Computed values

## K(110)/ZrO2-terminated cubic perovskite-type BaZrO3(001) interface
r²SCAN+rVV10 with HSE06 band edges results
electron barrier: -0.07 eV

## ScRuSi (P-62m)
DFT (r2SCAN) results
interband ε2 (3 eV): 23
interband ε2 (5 eV): 9.6

## monoclinic BaSO4 (P2_1/c, monoclinic)
DFT (r2SCAN) results
shear modulus: 25.0 GPa
Young's modulus: 65.5 GPa
Poisson ratio: 0.31
density: 4.23 g/cm³
hydrostatic bulk modulus: 56.9 GPa
universal anisotropy index: 0.87
observed: BaSO4 (barite, Pnma): shear modulus 22.8 GPa (isotropic polycrystal average), Young's modulus 57.8 GPa (polycrystal, natural massive barite), Poisson's ratio 0.31, density 4.51 g/cm³, bulk modulus 58.9 GPa (isotropic polycrystalline average)

## monoclinic Mg2TeSe (Cm, monoclinic), N atom occupying a Te lattice site, position 2a, x/a = 0.67, y/b = 0, z/c = 0.53
r²SCAN+rVV10 with HSE06 band edges results
remark: further charges may be stable
unpaired electrons (charge 0): 1
unpaired electrons (charge -1): 0.00

## melt-quenched amorphous (HfO2)0.408(Al2O3)0.197(TiO2)0.276(Y2O3)0.118
r²SCAN+rVV10 results
remark: a learned potential made the glass
Cahill-Pohl minimum thermal conductivity at 300 K: 1.1 W/(m K)
Cahill-Pohl minimum thermal conductivity at high temperature: 1.2 W/(m K)
longitudinal speed of sound: 5.62 km/s
transverse speed of sound: 3.01 km/s

## rhombohedral FrSeF6 (R-3m, rhombohedral)
r²SCAN shifted to the HSE06 gap results
refractive index at long wavelengths: 1.56
electronic permittivity: 2.45
refractive index at 589 nm: 1.43
birefringence at long wavelengths: 0.020
birefringence at 589 nm: 0.122
onset of direct absorption at 1 per μm: 1.91 eV

## Pd(111)/scheelite-type CaWO4(001) interface
r²SCAN+rVV10 with HSE06 band edges results
electron barrier: 1.78 eV

## hexagonal Hf3Cu4Ge2 (P-62m, hexagonal)
DFT (r2SCAN) results
nearest neighbours (Cu–Ge): 2.47 Å
nearest neighbours (Cu–Cu): 2.50 Å
nearest neighbours (Hf–Cu): 2.60 Å

## monoclinic SrAl2TeO6 (C2/c, monoclinic)
DFT (r2SCAN) results
bulk over shear modulus: 1.61
longitudinal sound speed: 5.64 km/s
transverse sound speed: 3.29 km/s
mean sound speed: 3.65 km/s
Debye temperature: 451 K
minimum lattice thermal conductivity: 1.2 W/(m K)

## cubic Ti4P3 (I-43d, cubic)
DFT (r2SCAN) results
shear modulus: 82.5 GPa
Young's modulus: 211 GPa
Poisson ratio: 0.28
density: 4.64 g/cm³
hydrostatic bulk modulus: 158 GPa
universal anisotropy index: 0.56
observed: density 4.615 g/cm³ (X-ray)

## (0 1 0) orthorhombic MnRh6Al5 surface (Cmmm, orthorhombic), 18.9 Å thick layer
hybrid DFT (HSE06) results
magnetic moment: 0.40 μB per atom

## orthorhombic YNiGa (Pnma, orthorhombic)
DFT (r2SCAN) results
interband ε2 (0.5 eV): 84
interband ε2 (0.75 eV): 56
interband ε2 (1 eV): 32
interband ε2 (1.25 eV): 21
interband ε2 (1.5 eV): 21
interband ε2 (2 eV): 18

## monoclinic InGa2MoO6 (C2/c, monoclinic)
r²SCAN+U and HSE06 results
electronic permittivity: 3.97
ionic permittivity: 5.46
refractive index: 1.99
birefringence: 0.109
reflectance below the gap: 0.110
electronic polarisability: 14.4 Å³ per formula unit

## orthorhombic Sr3Al2P4 (Pnnm, orthorhombic), evaluated at temperature T = 600 K
r²SCAN+rVV10 results
lattice thermal conductivity (a): 1.6 W/(m K)
lattice thermal conductivity (b): 1.6 W/(m K)
lattice thermal conductivity (c): 3.5 W/(m K)

## Ca2SiS4 (Pnma), Al on Si's site, in the growth that favours it most
r²SCAN with HSE06 band edges results
formation energy with Fermi level in mid gap: -0.02 eV

## KGaH4 (Pnma), Sr on K's site
r²SCAN with HSE06 band edges results
transition level above valence band (+1/-1): 4.92 eV
transition level below conduction band (+1/-1): 1.32 eV
transition level above valence band (-1/-3): 5.96 eV
transition level below conduction band (-1/-3): 0.28 eV

## pyrite-type GeN2, Ge-site vacancy
r²SCAN with HSE06 band edges results
transition level above valence band (-2/-3): 1.55 eV
transition level below conduction band (-2/-3): 2.31 eV
transition level above valence band (-3/-4): 1.82 eV
transition level below conduction band (-3/-4): 2.04 eV

## monoclinic Ca4Pd3Ag2 (C2/m, monoclinic)
DFT (r2SCAN) results
absorption of a small sphere in water (400 to 700 nm): 32 μm²/μm³
absorption of a small sphere in water (700 to 1350 nm): 6.5 μm²/μm³

## Cu3SeS (P63mc)
DFT (r2SCAN) results
nearest neighbours (Cu–S): 2.22 Å
nearest neighbours (Cu–Se): 2.45 Å

## monoclinic Ba4Ga2O7 (P2_1/c, monoclinic), N atom occupying an O lattice site, position 2a, x/a = 0, y/b = 0, z/c = 0
r²SCAN with HSE06 band edges results
zero phonon line (electron capture at charge 0): 2.88 eV
relaxation energy (electron capture at charge 0): 1.07 eV
mean phonon energy (electron capture at charge 0): 46 meV
lower bound on the Huang Rhys factor (electron capture at charge 0): 23.3
emission peak if radiative (electron capture at charge 0): 1.81 eV

## Ca3BN3 (P4/mmm)
DFT-PBEsol results
formation energy: -1.16 eV per atom

## monoclinic YbSiO2(OH)2 (P2_1/c, monoclinic)
r²SCAN+rVV10 results
volume: 10.7 Å³ per atom

## Rb2LiGaBr6 (Fm-3m)
r²SCAN+rVV10 results
energy above hull: 61 meV/atom
cohesive energy: 3.03 eV/atom
density: 4.20 g/cm³

## monoclinic LiPr(SO4)2 (P2_1/c, monoclinic)
DFT (r2SCAN) results
distance to the next valence band: 0.00 eV